Calculated properties

r²SCAN run on ReRb₂F₆ in P3̄m1, No. 164 finished: paramagnetic Curie temperature θ_p = -5.8 K
r²SCAN run on Y₄SiTeS₂ in P2/m, No. 10 finished: ⟨ε_2^inter⟩ (800–2500 nm) = 7.8